We ran r²SCAN on Ga2Pt2ScBa (space group P-3m1) and found that its Fermi-level DOS including spin-orbit effects is 0.47 per eV per atom. We ran r2SCAN+U on calcite-type chromium borate (absolute temperature 600 K) and found that its lattice thermal conductivity κL in the a direction is 22 W/m-K, its phonon thermal conductivity along b is 22 W/m-K and its lattice thermal conductivity κl in the c direction is 20 W/m-K. When electron carriers in Cd3Hg2SeS4 (space group I-4m2) is calculated with r2SCAN + SOC (remark: The undoped crystal's own electrons and holes change the coefficient by 10 μV/K or more up to 10¹⁸ per cm³ at 900 K, and the second set's often at heavier doping and lower temperature too. Those values hang on the gap, and on giving electrons and holes the same relaxation time. r2SCAN usually makes a gap too narrow), the thermopower at 900 K for a doping level of 1e+18 cm⁻³ is -233 μV K⁻¹, the thermopower at 900 K for a doping level of 1e+19 cm⁻³ is -166 μV K⁻¹ and the thermopower at 900 K for a doping level of 1e+20 cm⁻³ is -59 μV K⁻¹. When LiBaC12 (space group P6/mmm) (spin-orbit: if heavy) is calculated with linear response in r2SCAN, the electron-phonon mass enhancement parameter λ is 0.39. When 119Sn Mössbauer spectroscopy of Sn2PaNiS5 (space group Cmc21) is calculated with r2SCAN+rVV10, the average Mössbauer isomer shift (IS) referenced to CaSnO3 or SnO2 is 3.58 mm/s. When Cr4Co8Al3Ge (space group R-3m) is calculated with r²SCAN, the principal component of the electric field gradient at the germanium site is -0.03 ×10²¹ V/m². When Cu6IrO8Cl (space group Fm-3m) is calculated with r²SCAN, the electron DOS mass mde is 8.1 m_e, the effective density of states at the conduction band edge at 300 K is 5.7e+20 cm⁻³, the energy separation to the next conduction band of the same spin is 0.00 eV, the mh* is 1.3 m_e, the valence band DOS mass is 1.5 m_e and the effective density of states at the valence band edge at 300 K is 4.8e+19 cm⁻³. When MnCoPtAl (space group F-43m) (+1% biaxial strain in the (110) plane, other dimensions held) is calculated with PBEsol+DMFT, the largest persistent d-electron local moment in the paramagnet is 3.664 Bohr magnetons and the maximum instantaneous local moment of a d shell is 3.801 Bohr magnetons. When Al(001) on YAlO3(001) (orthorhombic perovskite structure) is calculated with r2SCAN+rVV10 (remark: this method failed a lab check: a work of adhesion's change between two substrates), the interfacial work of separation is 1.43 J/m2, the work of adhesion (capped at twice the metal surface energy) is 1.43 J/m2 and the θc is 79 deg. We ran r²SCAN on OsAlO4 (space group I41md) and found that its cohesive energy per atom with spin-orbit coupling (SOC) is 5.81 eV atom⁻¹. When CaIn2Se4 (space group Cccm) is calculated with r2SCAN+rVV10 and r2SCAN, the effective LO phonon energy ħω_LO is 24 meV. When Sr2Ni4ZnSb3 (space group P-4m2) is calculated with r²SCAN, the mean Bader atomic volume of strontium is 18.1 Å3, the mean Bader atomic volume of nickel is 16.4 Å3, the mean Bader atomic volume of zinc is 16.7 Å3 and the mean Bader atomic volume of antimony is 26.2 Å3. We ran r²SCAN on Y3Mg3Ir2Al (space group P-62m) and found that its interband contribution to ε2 at 0.5 eV is 84, its interband contribution to ε2 at 0.75 eV is 52, its interband contribution to ε2 at 1 eV is 33, its interband contribution to ε2 at 1.25 eV is 27, its interband contribution to ε2 at 1.5 eV is 26 and its interband contribution to ε2 at 2 eV is 21. When C8H7IO3 (space group P-1) is calculated with r2SCAN+rVV10, the mean Bader charge on carbon atoms is 0.23 e, the mean Bader charge on hydrogen atoms is 0.24 e, the mean Bader charge on oxygen atoms is -1.22 e and the mean Bader charge on iodine atoms is 0.10 e. When RuCoPbO6 (space group P312) is calculated with HSE06, the calculated smallest direct gap is 0.92 eV. When a Cd_Fe center in L12 Fe3Ge (site fraction 1/24) is calculated with HSE06, the mean density of states in a window of roughly ±0.4 eV centred on EF is 0.296 states/eV per atom, the spin polarization near EF is -32.50 %, the total magnetic moment per cell is 65.11 Bohr magnetons and the maximum atom-resolved spin moment is 3.056 Bohr magnetons. When SnMoSSe3 (space group P3m1) (pressurized to 1.5 GPa) is calculated with optB88-vdW, the mean density of states in a window of roughly ±0.2 eV centred on EF is 0.326 states/eV per atom. When Rh2Sn3Pb (space group Fmm2) is calculated with r²SCAN, the softest optical mode frequency at q = 0 (negative if unstable) is 81.46 1/cm. We ran r²SCAN on Zr3HfAs4 (space group P3m1) and found that its resistivity–mean free path product along the worst axis is 41.2 ×10⁻¹⁶ Ω m². We ran r2SCAN+U on V4Ga2O9 (space group C2/c) and found that its formation enthalpy is -2.4 eV atom⁻¹. We ran r²SCAN on ZnCu2O4 (space group I41/a) and found that its magnitude of e²qQ/h at the Zn site is 5.01 MHz, its highest zero-field quadrupole resonance frequency of the Zn nuclei is 1.50 MHz, its principal component of the electric field gradient at the oxygen site is -12.6 ×10²¹ V/m², its EFG asymmetry parameter η at the O site is 0.21, its magnitude of e²qQ/h at the O site is 7.78 MHz and its highest zero-field quadrupole resonance frequency of the O nuclei is 2.31 MHz. We ran HISS+SOC on BiSbOS2 (space group P4/nmm) (+1.5% (001) biaxial strain) and found that its calculated minimum direct band gap is 0.588 eV. When a Ti_Nb center in ilmenite-type lithium niobate (space group R-3) is calculated with r2SCAN with HSE06 band edges, the ZPL energy for electron capture by the 0 charge state is 4.34 eV, the Franck–Condon shift for electron capture at charge 0 is 1.38 eV, the average phonon energy for electron capture in charge state 0 is 60 meV, the lower bound on the Huang–Rhys factor S for electron capture in charge state 0 is 22.9, the classical barrier for electron capture by multiphonon emission at a center of charge 0 is 1.59 eV and the emission peak energy for radiative electron capture in charge state 0 is 2.96 eV. We ran HSE06 on B2PAs (space group I-42d) (ε_[001] = +0.8%, uniaxial) and found that its electron effective mass m* is 0.29 m_e. We ran r2SCAN+SOC on PbRaSe2 (space group R-3m) and found that its mean atomic volume is 35 Å3/atom. When fluorite-type Sn2Pt (space group Fm-3m) is calculated with r2SCAN+rVV10, the shear modulus is 28.6 GPa and the Young's modulus of elasticity is 79 GPa. We ran r²SCAN on Ir4RhLa8 (space group R-3m) and found that its EFG asymmetry parameter η at the Rh site is 0.00. When CoTl3Na3O8 (space group R-3m) is calculated with r2SCAN + SOC, the local orbital moment on Co for spin quantisation along the c axis is 0.014 Bohr magnetons and the orbital moment of Co for a-axis magnetisation is 0.048 Bohr magnetons. We ran r²SCAN on Al2Ni (space group I4/mmm) and found that its elastic stiffness C11 is 223 GPa, its elastic stiffness C12 is 70.7 GPa, its elastic stiffness C13 is 69.7 GPa, its elastic stiffness C33 is 255 GPa, its elastic stiffness C44 is 80.2 GPa and its elastic stiffness C66 is 66.0 GPa. We ran r2SCAN+U+rVV10 on NiRb2HCl6 (space group C2/m) and found that its mean Bader charge on rubidium atoms is 0.87 e, its mean Bader charge on nickel atoms is 1.16 e, its mean Bader charge on hydrogen atoms is 0.42 e and its mean Bader charge on chlorine atoms is -0.56 e. We ran r²SCAN on Ni5Mn (space group Cm) and found that its electron occupation of the 3d subshell per manganese atom is 5.7, its manganese 3d band centre (filled states only, Fermi level at zero) is -2.74 eV, its electron occupation of the 3d subshell per nickel atom is 8.8 and its nickel 3d band centre (filled states only, Fermi level at zero) is -2.30 eV. We ran HSE06+D3 on AgGaSe2 (silver gallium selenide) (space group Ibam) and found that its calculated minimum direct band gap is 2.407 eV and its hole conductivity effective mass (directional harmonic mean) is 0.794 m_e. Experiment gives AgGaSe2 (chalcopyrite, I-42d) a band gap of 1.8 eV (298 K).